Computed values

Calculations on Ni2Pt [Immm] with r2SCAN yield a field gradient Vzz (Ni) of -0.61 ×10²¹ V/m², a quadrupole coupling size (Ni) of 2.39 MHz and a highest NQR line (Ni) of 1.21 MHz.

With r2SCAN, we obtain for SrMgAgZn2 [Imm2] a field gradient Vzz (Sr) of 2.81 ×10²¹ V/m², a field gradient's asymmetry (Sr) of 0.04, a quadrupole coupling size (Sr) of 20.7 MHz, a highest NQR line (Sr) of 3.46 MHz, a field gradient Vzz (Mg) of -0.44 ×10²¹ V/m² and a field gradient's asymmetry (Mg) of 0.35.

With r2SCAN, we obtain for In3MgPt4Sr2 [P-4m2] a field gradient Vzz (Sr) of 0.73 ×10²¹ V/m², a field gradient's asymmetry (Sr) of 0.92, a quadrupole coupling size (Sr) of 5.37 MHz, a highest NQR line (Sr) of 0.830 MHz, a field gradient Vzz (Mg) of 0.95 ×10²¹ V/m² and a field gradient's asymmetry (Mg) of 0.00.

With r2SCAN+rVV10, we obtain for Np2Rb3S6Zr [C2/m] a field gradient Vzz (Zr) of 1.67 ×10²¹ V/m², a field gradient's asymmetry (Zr) of 0.52, a quadrupole coupling size (Zr) of 7.09 MHz and a highest NQR line (Zr) of 2.03 MHz.